First-principles data

rhombohedral KLuTe2 [R-3m] by r²SCAN+rVV10, harmonic -> maximum phonon frequency (r2SCAN) 175 cm^-1, r²SCAN minimum phonon frequency (negative if imaginary, otherwise set to 0) 0 cm^-1, lowest Γ-point optical phonon wavenumber from vdW-corrected r2SCAN (negative values denote imaginary modes) 92 cm^-1, CV(298 K) from r2SCAN harmonic phonons 97.6 J/(mol K), average vibrational frequency of K (r2SCAN) 116 cm^-1, RMS displacement of K along one axis at 298 K (r2SCAN+rVV10) 0.137 Å